First-principles data

Calculations on Ba3ZrOs2O9 (P63/mmc) with r2SCAN yield an E_above_hull of 12 meV per atom, an atomization energy per atom of 6.09 eV per atom, an electronic DOS g(EF) of 0.45 per eV per atom, a bare electronic specific heat coefficient γ of 15.8 mJ/(mol K²), a calculated density of 8.14 g/cm³ and a ΔHf (incl. SOC) of -2.527 eV per atom.
With r2SCAN, we obtain for PdAg3Br2Cl6 (C2/m) an E_above_hull of 26 meV per atom, an atomization energy per atom of 2.46 eV per atom, an electronic DOS g(EF) of 0.56 per eV per atom, a bare electronic specific heat coefficient γ of 15.8 mJ/(mol K²) and a calculated density of 4.64 g/cm³.